DFT results

Formula; Symmetry; Theory; Unit-cell volume (Z = 1) [Å³]
ScPSe2Te2; P-6m2; rev-vdW-DF2; 153.2